compound, space group, case, functional, remark, result
La₄Zr₃O₁₂, P1, "Zr vacancy (V_Zr), position 1a, x/a = 0.84, y/b = 0.7, z/c = 0.46", HSE06, -, transition level (4+/3+) above Ev 0.38 eV; transition level (4+/3+) below Ec 5.09 eV; donor level (+/0) above Ev 1.45 eV; donor level (+/0) below Ec 4.03 eV; acceptor level (0/-) above Ev 1.49 eV; acceptor level (0/-) below Ec 3.99 eV
Li3NbO4, P2/c, "F on O's site, site 4g at 0.26 0.14 0.02", r²SCAN with HSE06 band edges, -, donor level (+/0) above Ev 4.07 eV
scheelite scandium orthovanadate, -, interstitial H (Hᵢ), HSE06, -, donor level (+/0) above Ev 2.39 eV; donor level (+/0) below Ec 1.59 eV
rhombohedral BiI3, R-3, Se on I's site, HSE06, further charges may be stable, transition level (3+/0) above Ev 0.66 eV; transition level (3+/0) below Ec 2.42 eV; acceptor level (0/-) above Ev 0.73 eV; acceptor level (0/-) below Ec 2.35 eV